Simulation summary

With r²SCAN+U, we obtain for K$_2$CaNiF$_6$ in Fm$\bar{3}$m, #225 a closest Ni–F contact distance of 2.00 Å, a closest Ca–F contact distance of 2.20 Å and a closest K–F contact distance of 2.97 Å. With r2SCAN, we obtain for TiPd2Pt in Amm2 a closest Ti–Pd contact distance of 2.74 Å, a closest Ti–Pt contact distance of 2.74 Å and a distance between nearest palladium atoms of 2.75 Å. With r²SCAN+rVV10, we obtain for Ba$_3$Ge$_4$As$_6$ in P2$_1$/m, #11 a closest Ge–As contact distance of 2.42 Å and a closest Ba–As contact distance of 3.20 Å. With r²SCAN+U+rVV10, we obtain for Cs$_2$TlMoBr$_6$ in Fm$\bar{3}$m, #225 a closest Mo–Br contact distance of 2.61 Å, a closest Tl–Br contact distance of 3.08 Å and a closest Cs–Br contact distance of 4.03 Å. Calculations on SrCa$_2$Rh$_3$O$_8$ in R3m, #160 with r2SCAN yield a closest Rh–O contact distance of 2.02 Å, a closest Ca–O contact distance of 2.20 Å and a closest Sr–O contact distance of 2.28 Å. Calculations on Rb2Pu3ZrO12 in Cm with r2SCAN yield a closest Pu–O contact distance of 1.95 Å, a closest Zr–O contact distance of 2.04 Å and a closest Rb–O contact distance of 3.09 Å. Calculations on W$_3$Te$_2$Se$_4$ in P3m1, #156 with r²SCAN+rVV10 yield a closest W–Se contact distance of 2.55 Å and a closest W–Te contact distance of 2.70 Å. Calculations on KLiBe$_2$F$_6$ in C2/c, #15 with r2SCAN yield a closest Be–F contact distance of 1.51 Å, a closest Li–F contact distance of 1.99 Å and a closest K–F contact distance of 2.59 Å.